First-principles data

r2SCAN gives Mo5Mn5Si6 in Amm2 (remark: metallic, and in good metals electrons carry most of the heat) a B/G of 1.68, a longitudinal sound velocity of 6.79 km/s, a vt of 3.92 km/s, an average speed of sound of 4.35 km/s, a Debye temperature θD of 548 K and a minimum lattice thermal conductivity of 1.5 W/mK.

r2SCAN+rVV10 gives Ba₂TeCl₂ in P3̄m1, no. 164 a largest eigenvalue of κ_lat (r2SCAN, phonon BTE, T = 300 K) of 3.43 W/mK.